Computed values

* ErHf (space group P-6m2): r²SCAN+D3(BJ) (remark: another spin order may be lower) net magnetic moment 2.82 μB/formula unit
* BaZnVF7 (space group P21/c): r²SCAN+rVV10 (remark: the magnetic order is undecided) total magnetic moment 2.0 μB/formula unit